Calculated properties

- ZrTe2 (zirconium(IV) telluride) (R-3m), (0001) facet: r²SCAN+D4 workfunction 5.0 eV
- Sr8Zn2Ga (C2/m): r2SCAN 46 component of the elastic stiffness tensor in Voigt notation 2.6 GPa